First-principles data

| compound | space group | functional | conduction-band effective mass [m0] |
|---|---|---|---|
| Sr2NbN3 | C2/c | r²SCAN | 2.10 |
| KTl2InBr6 | R-3, No. 148 | r2SCAN+rVV10 | 2.20 |
| Li4NpS5 | I4/m, No. 87 | r²SCAN | 3.00 |
| Y3AlO6 | Cmc21, No. 36 | r²SCAN | 0.97 |